First-principles data

Q: What does r2SCAN give for AgAu5Sn6 (C2/m)?
A: The states at the Fermi level is 0.38 per eV per atom.

Task: estimate the r2SCAN result for Ca2NiP (Amm2).
Answer: states at the Fermi level 0.62 per eV per atom

Task: estimate the r2SCAN result for Y2Pt8As (Amm2, No. 38).
Answer: states at the Fermi level 0.40 per eV per atom

Q: What does r2SCAN give for BaIrAl4 (Pmma)?
A: The states at the Fermi level is 0.35 per eV per atom.